First-principles data

Task: estimate the HSE06 + spin-orbit coupling result for valence-band holes in Sn3GeO5 in P2_1, no. 4.
Answer: highest power factor over relaxation time (300 K) 4.3 ×10¹⁰ W/(m K² s), highest power factor over relaxation time (600 K) 13 ×10¹⁰ W/(m K² s) and highest power factor over relaxation time (900 K) 22 ×10¹⁰ W/(m K² s)

Task: estimate the r²SCAN result for Sc4Al3Si in Pmm2, no. 25.
Answer: resistivity times mean free path along worst axis 26.2 ×10⁻¹⁶ Ω m²

Q: What does r²SCAN give for BaAg2SnF8 in P2/m, no. 10?
A: The electron effective mass is 0.56 m_e.

Task: estimate the r2SCAN+rVV10 with dielectric-dependent hybrid r2SCAN band edges result for a film of F-43m CdS(110) on F-43m BeTe(110) (remark: this method missed its lab check).
Answer: conduction offset (film less substrate) -1.65 eV

Task: estimate the r²SCAN result for Ba6PtTi5O18 in P3m1, no. 156 (at 300 K).
Answer: median free path (heat carriers) 24 nm, median speed (heat carriers) 2.9 km/s and median lifetime (heat carriers) 5.7 ps

Task: estimate the HSE06 result for a missing Al atom (v_Al) in In2AlN3 in Cmc2_1, no. 36 (remark: further charges may be stable).
Answer: transition level above valence band (+3/+2) 1.04 eV, transition level below conduction band (+3/+2) 1.02 eV, transition level above valence band (+2/+1) 1.52 eV, transition level below conduction band (+2/+1) 0.54 eV, transition level above valence band (+1/0) 2.04 eV and transition level below conduction band (+1/0) 0.02 eV

Q: What does r²SCAN give for Cs4Pa3UO12 in Im-3m?
A: The electron density of states mass is 20 m_e, the effective density of conduction states at 300 K is 2.3e+21 per cm³, the distance to the next conduction band of its spin is 0.00 eV, the distance to the conduction bottom of the other spin is 0.01 eV, the hole density of states mass is 11 m_e and the effective density of valence states at 300 K is 9.1e+20 per cm³.

Task: estimate the HSE06 + spin-orbit coupling result for valence-band holes in Y2AgAuO4 in P-6m2, no. 187.
Answer: Seebeck coefficient at 900 K (doping 1e+18 per cm³) 788 μV/K, Seebeck coefficient at 900 K (doping 1e+19 per cm³) 590 μV/K, Seebeck coefficient at 900 K (doping 1e+20 per cm³) 391 μV/K and Seebeck coefficient at 900 K (doping 1e+21 per cm³) 184 μV/K

Task: estimate the r2SCAN and r2SCAN+rVV10 result for MgGaAlSe4 in I-4, no. 82.
Answer: electronic permittivity 5.41, ionic permittivity 2.61, refractive index 2.33, birefringence 0.052, reflectance below the gap 0.159 and electronic polarisability 25.0 Å³ per formula unit

Q: What does r²SCAN give for La5Pt3 in P63/mcm?
A: The states at the Fermi level is 0.87 per eV per atom.

Q: What does HSE06 give for FrKNaSb in P-3m1, no. 164 (on the lattice of FrRbNaSb)?
A: The mean distance to the nearest neighbour is 3.573 Å and the mean distance from the K site to its 11 nearest neighbours is 3.780 Å.

Q: What does r²SCAN give for the (10-11) surface of CrAs in P6_3/mmc, no. 194 (half a layer of Cr termination above As)?
A: The moment within spheres of topmost atoms (Cr) is 3.40 μB.